Calculated properties

Compound  Space group  Method  Theoretical electronic band gap Eg in the nonpolar reference state [eV]
InGaSiF6  P3m1  DFT-r2SCAN  2.93
WMoO6  R3m, rhombohedral  DFT-r2SCAN  0.51